Simulation summary

compound; symmetry; theory; result
rhombohedral lanthanum oxyfluoride; R3̄m, no. 166; PET-MAD-S 1.6 (machine-learned potential); "volume of the unit cell (hexagonal axes, 18 atoms) 286.5 Å³; volume per atom 15.92 Å³"
S₂Se₂SiSn; P1, no. 1; rev-vdW-DF2; "unit cell volume 134.1 Å³; number of formula units Z 1; volume per atom 22.34 Å³"
Ge₂SSe; P2₁/m, no. 11; rev-vdW-DF2; "cell volume V 177.5 Å³; number of formula units Z 2"
MgScSn₂; P4/mmm, no. 123; MACE-MPA-0 (machine-learned potential); "unit cell volume (Z = 1) 91.25 Å³; volume per atom 22.81 Å³"
CaInKSb₂; I4̄m2, no. 119; r2SCAN+rVV10; conventional cell volume (Z = 2) 344.6 Å³
Bi₂Mg₂O₇; C2/m, no. 12; SevenNet-0 (machine-learned potential); volume of the conventional unit cell (22 atoms) 343.2 Å³
B₃Ga₄N₇; R3m, no. 160; HSE06 hybrid DFT; cell volume V (hexagonal axes, 42 atoms) 376.5 Å³
Cs₅Mn₂S₆; C2/c, no. 15; r2SCAN+rVV10; "volume of the conventional unit cell 1735 Å³; number of formula units Z 4"
Cd₂MgS₃; Cmc2₁, no. 36; DFT (PBEsol); "cell volume 574.7 Å³; number of formula units Z 4"
Bi2VSbO8; I-4; PET-OMAD-S (machine-learned potential); "conventional cell volume 314.5 Å³; number of formula units Z 2"
Cs₂F₅Ni; P4/mmm, no. 123; PET-OMat-S (machine-learned potential); "conventional cell volume 174.5 Å³; number of atoms in the cell 8; volume per atom 21.81 Å³"
GeLi₈O₆; P6₃cm, no. 185; DFT (PBEsol); unit cell volume (30 atoms) 278.5 Å³
BaRh3Ge2; Imma; DFT (PBEsol); "unit-cell volume 426.0 Å³; number of atoms in the cell 24"
AgAuB₂C₂; P3̄m1, no. 164; rev-vdW-DF2; conventional cell volume (6 atoms) 67.33 Å³
GaGeLiO₆Ti; Cm, no. 8; r2SCAN meta-GGA; cell volume (20 atoms) 195.6 Å³
Ga₃Se₄; P4̄3m, no. 215; r2SCAN+rVV10; volume of the unit cell (Z = 1) 176.9 Å³